When ThB2C2 (P4/mbm, no. 127) is calculated with r2SCAN, the E_f is -0.45 eV/atom.

When HgSiSe2 (I4/mcm, no. 140) is calculated with r²SCAN+rVV10, the E_f is -0.28 eV/atom.

We ran r²SCAN+rVV10 on CsNaMg2P2 (P4mm, no. 99) and found that its E_f is -0.74 eV/atom.

We ran MS-B86bl on YHfIn2 (P4/mmm, no. 123) and found that its E_f is -0.29 eV/atom.

When KTiO2 (R-3m, no. 166) is calculated with r2SCAN, the E_f is -2.59 eV/atom.

We ran r2SCAN on TaSi3Ge4 (Pm, no. 6) and found that its E_f is 0.38 eV/atom.

We ran r2SCAN on Sb4GaNAs4 (I-4, no. 82) and found that its E_f is 0.23 eV/atom.

When KYO2 (P63/mmc, no. 194) is calculated with r2SCAN, the E_f is -3.01 eV/atom.